Computed values

At the r²SCAN+U shifted to the HSE06 gap level, Ba₄CoRe₂O₁₂ (R3̄m, No. 166) shows a calculated absorption onset energy minus bandgap of 0.36 eV, a direct-transition absorption onset at α = 10 × 10⁴ cm⁻¹ of 3.15 eV, a direct-transition absorption coefficient α(589 nm) of 0.00 per μm and an ideal solar cell efficiency for a 0.5 μm thick absorber with direct absorption only of 6.3 %.